Task: estimate the r²SCAN result for Cu4MgZn8 in I4/mmm.
Answer: elastic stiffness constant C11 217 GPa, elastic stiffness constant C12 49.6 GPa, elastic stiffness constant C13 58.9 GPa, elastic stiffness constant C33 203 GPa, elastic stiffness constant C44 43.9 GPa and elastic stiffness constant C66 27.2 GPa

Task: estimate the r2SCAN+rVV10 result for Pb2S8Zr3 in C2/m.
Answer: elastic stiffness constant C46 3.1 GPa

Task: estimate the r2SCAN+rVV10 and r2SCAN result for AgAlTeS in Cc.
Answer: elastic stiffness constant C46 -2.4 GPa

Task: estimate the r2SCAN+rVV10 result for Ba3Ge2N2 in P21/m.
Answer: elastic stiffness constant C11 85.4 GPa, elastic stiffness constant C12 27.0 GPa, elastic stiffness constant C13 30.2 GPa, elastic stiffness constant C22 76.1 GPa, elastic stiffness constant C23 24.1 GPa and elastic stiffness constant C33 101 GPa

Task: estimate the r²SCAN result for LaZn3Ga in I4mm.
Answer: elastic stiffness constant C11 155 GPa, elastic stiffness constant C12 25.4 GPa, elastic stiffness constant C13 57.1 GPa, elastic stiffness constant C33 118 GPa, elastic stiffness constant C44 58.0 GPa and elastic stiffness constant C66 41.9 GPa

Task: estimate the r²SCAN result for AgPd3Zn in C2/m.
Answer: elastic stiffness constant C11 218 GPa, elastic stiffness constant C12 109 GPa, elastic stiffness constant C13 134 GPa, elastic stiffness constant C22 198 GPa, elastic stiffness constant C23 139 GPa and elastic stiffness constant C33 185 GPa

Q: What does r²SCAN give for CaIrZn11 in C2/m?
A: The elastic stiffness constant C44 is 69.4 GPa, the elastic stiffness constant C55 is 42.2 GPa, the elastic stiffness constant C66 is 25.3 GPa, the elastic stiffness constant C15 is -0.9 GPa, the elastic stiffness constant C25 is -1.2 GPa and the elastic stiffness constant C35 is 8.5 GPa.

Q: What does r2SCAN+rVV10 give for PaO2I in Cmcm?
A: The elastic stiffness constant C11 is 347 GPa, the elastic stiffness constant C12 is 6.9 GPa, the elastic stiffness constant C13 is 15.9 GPa, the elastic stiffness constant C22 is 36.2 GPa, the elastic stiffness constant C23 is 17.4 GPa and the elastic stiffness constant C33 is 151 GPa.

Q: What does r2SCAN+U give for AsMn2O7P in Cm?
A: The elastic stiffness constant C11 is 162 GPa, the elastic stiffness constant C12 is 67.0 GPa, the elastic stiffness constant C13 is 85.5 GPa, the elastic stiffness constant C22 is 166 GPa, the elastic stiffness constant C23 is 107 GPa and the elastic stiffness constant C33 is 175 GPa.

Q: What does r2SCAN+rVV10 give for Cs2PdSb2 in Cmcm?
A: The elastic stiffness constant C44 is 9.3 GPa, the elastic stiffness constant C55 is 7.1 GPa and the elastic stiffness constant C66 is 12.2 GPa.

Q: What does r²SCAN give for NdPtSb in P63mc?
A: The elastic stiffness constant C11 is 185 GPa, the elastic stiffness constant C12 is 115 GPa, the elastic stiffness constant C13 is 62.8 GPa, the elastic stiffness constant C33 is 96.4 GPa and the elastic stiffness constant C44 is 44.5 GPa.

Q: What does r²SCAN give for Ba3Au4Zn7 in C2/m?
A: The elastic stiffness constant C44 is 27.4 GPa, the elastic stiffness constant C55 is 15.9 GPa, the elastic stiffness constant C66 is 20.1 GPa, the elastic stiffness constant C15 is -16.9 GPa, the elastic stiffness constant C25 is -4.3 GPa and the elastic stiffness constant C35 is -1.3 GPa.